{"compound": "Hg4MgS5", "space_group": "#119", "method": "r2SCAN and r2SCAN+rVV10", "ε∞": 8.32, "ε_ionic": 8.74, "refraction index": 2.88, "n_max − n_min": 0.177, "below-bandgap Fresnel reflectance": 0.235, "optical polarizability [Å³ per formula unit]": 42.2}
{"compound": "Rb3SI", "space_group": "#62", "method": "r2SCAN+rVV10", "distance to the convex hull [meV per atom]": 23, "E_coh [eV atom⁻¹]": 2.80, "mass density [g cm⁻³]": 3.28, "spin-orbit-corrected formation energy per atom [eV atom⁻¹]": -1.392}
{"compound": "Pd2RhSb6", "space_group": "#162", "method": "r2SCAN", "R at λ = 450 nm [%]": 64, "R at λ = 550 nm [%]": 63, "R at λ = 633 nm [%]": 62, "R at λ = 650 nm [%]": 61}
{"compound": "A15 PtTi3", "method": "PBEsol", "formation enthalpy [eV atom⁻¹]": -0.68}
{"compound": "Pt2DyGe2", "space_group": "#139", "method": "r2SCAN", "plasma energy ħω_p [eV]": 5.29, "root-mean-square Fermi velocity [×10⁵ m/s]": 6.42, "ρ0λ product [×10⁻¹⁶ Ω m²]": 12.1, "minimum plasma frequency [eV]": 4.90, "largest intraband plasma frequency [eV]": 5.99, "ρ0λ along the best axis [×10⁻¹⁶ Ω m²]": 10.2}
{"compound": "RuCs2Br6", "space_group": "#139", "method": "r2SCAN+rVV10", "distance to the convex hull [meV per atom]": 0.0, "E_coh [eV atom⁻¹]": 3.12, "mass density [g cm⁻³]": 4.75}
{"compound": "V3Fe2O8", "space_group": "#36", "method": "r2SCAN+U", "dNN(V–O) [Å]": 1.78, "dNN(Fe–O) [Å]": 1.90}
{"compound": "AgLa3N", "space_group": "#62", "method": "r2SCAN+rVV10", "dNN(La–N) [Å]": 2.56, "dNN(La–Ag) [Å]": 3.06}
{"compound": "germanium-arsenic-selenium glass (32 at.% Ge, 14 at.% As and 54 at.% Se)", "method": "r2SCAN", "remark": "a learned potential made the glass", "static dielectric constant": 12.121}
{"compound": "AcHF4", "space_group": "Cmcm", "method": "r2SCAN shifted to the HSE06 gap", "long-wavelength limit of the optical refractive index n∞": 1.45, "ε∞": 2.11, "n(589 nm)": 1.46, "birefringence in the long-wavelength limit": 0.009, "birefringence at 589 nm": 0.009, "reciprocal dispersive power": 100}
{"compound": "Fe6MgGe6", "space_group": "#191", "system": "neutral antisite Fe on the Ge sublattice (Fe_{Ge}) (site 2 of 3), 39-atom supercell, elemental reference states", "method": "PBEsol", "ΔEf [eV]": 0.98}
{"compound": "Ir9Y2Ca", "space_group": "#166", "method": "r2SCAN", "ε2^inter(0.5 eV)": 112, "ε2^inter(0.75 eV)": 63, "ε2^inter(1 eV)": 54, "ε2^inter(1.25 eV)": 42, "ε2^inter(1.5 eV)": 41, "ε2^inter(2 eV)": 32}
{"compound": "monoclinic MoZnO4", "system": "temperature: 300", "method": "PBEsol", "κ_lat,c (300 K, BTE, PBEsol) [W m-1 K-1]": 5.22}
{"compound": "hexagonal GaN", "system": "pair made of an As-on-N substitution and an As-on-N substitution (As_{N}–As_{N})", "method": "r2SCAN", "(2+/1+) CTL above the VBM [eV]": 0.52, "(1+/0) CTL above the VBM [eV]": 0.77}
{"compound": "Al2MoHf3", "space_group": "#164", "method": "PBEsol", "frequency of the lowest Γ-point optical mode (negative values denote imaginary frequencies) [cm^-1]": 89.63}
{"compound": "ScOBr", "space_group": "Pmmn", "system": "sheet, 3 layers", "method": "SevenNet-l3i5+D3(BJ) (machine-learned potential)", "cleavage energy Ecl [J/m²]": 0.22}
{"compound": "PtCs5O2Se", "space_group": "#123", "method": "r2SCAN+rVV10", "electron occupation of the 4p subshell per selenium atom": 5.3, "occupied Se 4p band center relative to the valence band maximum [eV]": -1.82}
{"compound": "Zn4Sn3SiP8", "space_group": "C2", "method": "LMBJ", "effective mass of electrons [m_e]": 0.38}
{"compound": "Zn2VO(PO4)2", "space_group": "I4cm", "method": "r2SCAN+U and HSE06", "ε∞": 2.74, "ε_ionic": 4.33, "refraction index": 1.66, "n_max − n_min": 0.034, "below-bandgap Fresnel reflectance": 0.061, "optical polarizability [Å³ per formula unit]": 15.8}
{"compound": "HgCaO2", "space_group": "#166", "system": "at T = 300 K", "method": "r2SCAN", "median mean free path of heat carriers [nm]": 53, "median group velocity vg of the heat carriers [km/s]": 2.9, "median phonon scattering time for heat-carrying modes [ps]": 20}
{"compound": "NaMnF3", "space_group": "Pnma", "method": "B3LYP", "computed bandgap energy [eV]": 4.98}
{"compound": "Ba3Pt4Zn2In2", "space_group": "P-3m1", "method": "r2SCAN", "R at λ = 450 nm [%]": 46, "R at λ = 550 nm [%]": 56, "R at λ = 633 nm [%]": 57, "R at λ = 650 nm [%]": 57}
{"compound": "4H-SiC", "system": "pair made of a B-on-Si substitution and a Cl-on-C substitution (B_{Si}–Cl_{C})", "method": "r2SCAN", "(2+/1+) CTL above the VBM [eV]": 1.77, "(1+/0) CTL above the VBM [eV]": 2.15, "acceptor ionization energy (0/1−) [eV]": 2.56}
{"compound": "BaSeO3", "space_group": "P21/m", "system": "holes", "method": "HSE06+SOC", "Seebeck coefficient at room temperature and a carrier concentration of 1e+18 cm⁻³ [uV/K]": 651, "Seebeck coefficient at room temperature and a carrier concentration of 1e+19 cm⁻³ [uV/K]": 453, "Seebeck coefficient at room temperature and a carrier concentration of 1e+20 cm⁻³ [uV/K]": 258, "Seebeck coefficient at room temperature and a carrier concentration of 1e+21 cm⁻³ [uV/K]": 89}
{"compound": "TaHf2S5Te", "space_group": "#156", "method": "r2SCAN", "remark": "doubtful: it includes the strain energy of another functional's geometry", "formation enthalpy [eV atom⁻¹]": -1.42}
{"compound": "RbIrTe2", "space_group": "P-3m1", "method": "r2SCAN", "mass density [g cm⁻³]": 7.456, "mean nearest-neighbour distance [Å]": 2.937, "lattice constant a [Å]": 4.125, "unit-cell edge length c [Å]": 8.055, "⟨dNN⟩ (Rb site, 8-fold coordination) [Å]": 3.732}
{"compound": "Ga4Zn2Mg3", "space_group": "#12", "method": "r2SCAN", "perceptual lightness L*": 89, "CIE 1976 a* coordinate": -2, "b* value": -1, "C*": 2}
{"compound": "PaN", "space_group": "#225", "method": "r2SCAN", "dNN(Pa–N) [Å]": 2.47}
{"compound": "AgCu2PS4", "space_group": "Pmn21", "system": "As on S's site, site 4b at 0.22 0.66 0.63, in the growth that favours it most", "method": "r2SCAN with HSE06 band edges", "defect formation energy ΔHD,q (q = -1, EF = EV) [eV]": 2.06}
{"compound": "Ta3TiSi2", "space_group": "#42", "method": "HSE06", "remark": "without LO-TO splitting", "highest phonon wavenumber at q = 0 (without LO–TO splitting) [cm^-1]": 442}
{"compound": "CrIn3S6", "space_group": "#146", "method": "r2SCAN and PBEsol+U", "elastic constant C15 [GPa]": 5.2}
{"compound": "amorphous Ge11As6Se74Te9", "method": "r2SCAN+rVV10", "remark": "a learned potential made the glass", "ρ [g cm⁻³]": 4.380, "tensile modulus [GPa]": 12.814, "average atomic coordination": 2.300, "avg. bond length [Å]": 2.417, "formation energy [eV atom⁻¹]": -0.027}